[r2SCAN+rVV10] C8H14CuN4O8 (No. 14): shortest O–H distance = 0.97 Å, shortest N–H distance = 1.04 Å, shortest C–H distance = 1.08 Å, shortest C–O distance = 1.24 Å, nearest-neighbour spacing d(N–N) = 1.33 Å, shortest C–N distance = 1.34 Å